Formula	Space group	Theory	Result
TaScS₄	P2/m	HSE06 with spin-orbit coupling	E_inv (HSE06, negative for inverted bands) 0.70 eV; energy gap E_g from HSE06 with spin-orbit interaction 0.58 eV; topological energy gap from the HSE06 hybrid functional 0.00 eV
Mg₄BaGe₃	P4/mmm	HSE06 with spin-orbit coupling	E_inv (HSE06, negative for inverted bands) 0.02 eV; energy gap E_g from HSE06 with spin-orbit interaction 0.00 eV